Task: estimate the r2SCAN+rVV10 result for PdI2Br (#59).
Answer: energy above the convex hull 49 meV atom⁻¹, atomisation energy per atom 2.42 eV/atom, DOS at the Fermi level 0.74 per eV per atom, bare Sommerfeld coefficient 6.92 mJ/(mol K²), density 6.18 g/cc and formation energy E_f calculated with spin–orbit coupling (SOC) -0.218 eV/atom